DFT results

When Cmce Ba5Sb4(100) on Pm-3m SrTiO3(100) is calculated with r2SCAN+rVV10 with HSE06 band edges, the valence band offset E_v(Ba5Sb4) − E_v(SrTiO3) is 3.19 eV and the conduction band offset E_c(Ba5Sb4) − E_c(SrTiO3) is 0.564 eV.
When cubic Al2RuTi (F-43m) (at 4 GPa) is calculated with PBEsol, the calculated minimum direct band gap is 0.531 eV.
We ran r2SCAN on tetragonal CeCo2P2 (I4/mmm) and found that its maximum ρλ over the transport axes is 223 ×10⁻¹⁶ Ω m².
We ran r2SCAN on tetragonal CoNiSc2 (P4/mmm) and found that its CIE 1976 lightness is 71, its CIELAB a* (+ red, − green) is 0.00, its yellowness (b*) is -2 and its CIE 1976 a,b chroma is 2.